Calculated properties

| crystal | space group | method | result |
|---|---|---|---|
| GeSi3 | Fmm2, #42 | PET-OMAD-S (machine-learned potential) | unit cell volume (16 atoms) 348.1 Å³; volume per atom 21.75 Å³ |
| BeZnGe2N4 | Pc, #7 | r²SCAN+rVV10 | volume of the unit cell (16 atoms) 162.9 Å³ |
| cubic Sn2K2O3 | - | r²SCAN+rVV10 | unit cell volume 567.0 Å³; number of formula units Z 4 |
| Ga10PN5As4 | Pm, #6 | PET-OMat-S (machine-learned potential) | unit cell volume 340.2 Å³; number of atoms in the cell 20 |